Simulation summary

When Sr4HfN4 in P-1 is calculated with r2SCAN meta-GGA, the electron effective mass is 0.39 mₑ. When CaZn₄S₅ in No. 119 is calculated with r2SCAN meta-GGA, the electron effective mass is 0.23 mₑ. We ran r2SCAN+D3(BJ)-ATM on Sc2InGa3N6 in Pm and found that its electron effective mass is 0.24 mₑ. We ran r2SCAN-L on HgAsP in R3m and found that its electron effective mass is 0.26 mₑ. When CsSrSbBr₆ in No. 149 is calculated with r2SCAN+rVV10, the electron effective mass is 1.10 mₑ. When Li₂BeSnSe₄ in No. 82 is calculated with r2SCAN meta-GGA (remark: doubtful), the electron effective mass is 0.36 mₑ. When CaPb₂Te₃ in No. 164 is calculated with DFT-LDA, the electron effective mass is 0.16 mₑ. When Rb2KHgF6 in P-1 is calculated with r2SCAN meta-GGA, the electron effective mass is 8.40 mₑ. When magnesium metavanadate in No. 15 is calculated with r2SCAN meta-GGA, the electron effective mass is 5.90 mₑ. When GeSn₂Zn₃O₆ in No. 99 (on the lattice of CdSn2Zn3O6) is calculated with rev-vdW-DF2, the electron effective mass is 0.57 mₑ. We ran r2SCAN+rVV10 on ordered Cs₁.₅Na₀.₅AgBi in No. 6 and found that its electron effective mass is 0.30 mₑ. We ran r2SCAN meta-GGA on K₂ZrH₆ in No. 40 and found that its electron effective mass is 1.80 mₑ. We ran r2SCAN meta-GGA on VO2F in P1 and found that its electron effective mass is 1.80 mₑ. When ordered ZnS₀.₂Te₀.₈ in No. 82 is calculated with optPBE-vdW, the electron effective mass is 0.08 mₑ. When hydrated lime in No. 15 is calculated with r2SCAN meta-GGA, the electron effective mass is 0.50 mₑ. We ran r2SCAN+U on NaCrW₂O₈ in No. 13 and found that its electron effective mass is 2.60 mₑ. When Rb₅NaH₆ in No. 189 is calculated with r2SCAN meta-GGA, the electron effective mass is 0.51 mₑ. We ran r2SCAN+U on sodium cobalt(II) phosphate in No. 14 and found that its electron effective mass is 13.00 mₑ. We ran r2SCAN+rVV10 on vanadia in No. 1 and found that its electron effective mass is 2.10 mₑ. When GeSi₂As₄ in No. 121 is calculated with r2SCAN meta-GGA, the electron effective mass is 0.29 mₑ. When Ba₂PbMoO₆ in No. 12 is calculated with DFT-LDA (remark: doubtful), the electron effective mass is 0.49 mₑ. When PtSnF₆ in No. 12 is calculated with r2SCAN+rVV10, the electron effective mass is 2.40 mₑ. When LiB₆C in No. 38 is calculated with r2SCAN meta-GGA, the electron effective mass is 0.32 mₑ. When CdZnGeSe4 in I-4 is calculated with HSE06 hybrid DFT, the electron effective mass is 0.17 mₑ.